compound & symmetry & functional & result \\
\hline
Fe₂Si₇GeAs₃P₅ & No. 1 & GGA-PBEsol & unit cell volume 298.7 Å³; number of formula units Z 1 \\
InSn & No. 12 & revPBE & conventional cell volume (4 atoms) 112.9 Å³ \\